{"formula": "ZnCrTeO6", "sg": "P-31c", "xc": "r²SCAN", "Zn c-axis RMS displacement at 298 K [Å]": 0.089, "rms vibrational amplitude of zinc in a direction perpendicular to c at 298 K [Å]": 0.091, "Cr c-axis RMS displacement at 298 K [Å]": 0.074, "rms vibrational amplitude of chromium in a direction perpendicular to c at 298 K [Å]": 0.059, "Te c-axis RMS displacement at 298 K [Å]": 0.066, "rms vibrational amplitude of tellurium in a direction perpendicular to c at 298 K [Å]": 0.056}
{"formula": "Cr2Ta2O11", "sg": "R-3m, No. 166", "xc": "HSE", "computed Eg [eV]": 3.18}
{"formula": "Na3P(10-10) covered by Au(111)", "xc": "r2SCAN+rVV10", "remark": "this method failed a lab check: work of separation", "work per unit area to separate the interface into two free surfaces [J/m2]": 0.878}
{"formula": "CoMn3O8", "sg": "R-3m, No. 166", "xc": "r2SCAN+U", "saturation magnetization [T]": 0.90}
{"formula": "In2SeS2", "sg": "I4_1md, No. 109", "xc": "r2SCAN+rVV10", "In 5s orbital occupancy per atom": 1.0, "barycentre of the filled part of the In 5s band referenced to the valence band edge Ev [eV]": -5.66, "In 5p orbital occupancy per atom": 1.5, "Se 4p orbital occupancy per atom": 4.5, "barycentre of the filled part of the Se 4p band referenced to the valence band edge Ev [eV]": -1.26, "S 3p orbital occupancy per atom": 4.6}
{"formula": "Mn2FeGaO6", "sg": "P1", "xc": "r2SCAN+U and HSE06", "remark": "signs depend on the cell's orientation", "e31 [C m⁻²]": -0.76, "e32 [C m⁻²]": -0.58, "e33 [C m⁻²]": -0.35, "e34 [C m⁻²]": 0.45, "e35 [C m⁻²]": -0.06, "e36 [C m⁻²]": 0.05}
{"formula": "Mg14FeAlO16", "sg": "Pmmm", "xc": "r2SCAN+U", "ratio of bulk to shear moduli (K/G)": 1.39, "longitudinal wave velocity [km/s]": 9.29, "speed of sound (transverse waves) [km/s]": 5.63, "average sound velocity [km/s]": 6.22, "TD [K]": 880, "lower limit of lattice thermal conductivity [W/mK]": 2.6}
{"formula": "Ga3N2As", "sg": "P3m1", "xc": "r²SCAN", "lowest q = 0 optical phonon frequency ν_opt (minus sign if imaginary) [cm⁻¹]": 47.14}
{"formula": "V6CrRh", "sg": "Cmmm, No. 65", "xc": "r²SCAN", "G [GPa]": 66.3, "Young's modulus [GPa]": 177, "Poisson's ratio ν": 0.34, "volumetric mass density [g/cm³]": 7.38, "bulk modulus (K) [GPa]": 179}
{"formula": "SrNbO2N", "sg": "I4/mcm", "xc": "r²SCAN", "me* [m_0]": 0.49}
{"formula": "ScNi4Ag", "sg": "F-43m, No. 216", "xc": "r²SCAN", "saturation magnetization [T]": 0.19, "DOS spin polarization at EF [%]": -63}
{"formula": "Ba4In2Te2Se5", "sg": "P4/mbm, No. 127", "xc": "r2SCAN+rVV10", "electron effective mass in the ab plane [m_0]": 4.9, "electron effective mass along c [m_0]": 1.1}